Computed values

| formula | space group | method | result |
|---|---|---|---|
| CoCuAl2 | Cmme, orthorhombic | N12 | cell volume (Z = 4) 193.4 Å³; volume per atom 12.09 Å³ |
| PdZnAl4 | I422 | DFT (PBE) | cell volume 195.3 Å³; number of formula units Z 2 |
| SrCaPb4O10 | P1, triclinic | MACE-MPA-0 (machine-learned potential) | cell volume 251.4 Å³; number of formula units Z 1 |
| Hg3SeTe2 | P-4m2 | DFT (PBEsol) | cell volume 390.7 Å³; number of formula units Z 2; volume per atom 32.56 Å³ |
| cubic SrSnO3 | Pm-3m, cubic | CHGNet 0.3.0 (machine-learned potential) | cell volume (5 atoms) 69.65 Å³ |
| Zn8NiTa15N32 | C2, monoclinic | r²SCANh | cell volume 1313 Å³; number of atoms in the cell 112 |
| CsK7Br2 | R-3m, rhombohedral | r2SCAN meta-GGA | cell volume (hexagonal axes) 1912 Å³; number of formula units Z 3 |
| Ca4CuIn3 | P4/mmm | r2SCAN meta-GGA | cell volume (Z = 1) 214.1 Å³ |
| SrB2S4 | Cccm, orthorhombic | r2SCAN meta-GGA | cell volume (28 atoms) 549.1 Å³; volume per atom 19.61 Å³ |
| Mg2Cu3O5 | R3m, rhombohedral | DFT (PBE) | cell volume (hexagonal axes) 355.7 Å³; number of formula units Z 3; volume per atom 11.86 Å³ |
| SrGe2 | P-3m1, trigonal | DFT (PBE) | cell volume 78.11 Å³; number of formula units Z 1; volume per atom 26.04 Å³ |
| Hf2TiMoN4 | P2/m | HSE06 hybrid DFT | cell volume 85.04 Å³; number of atoms in the cell 8 |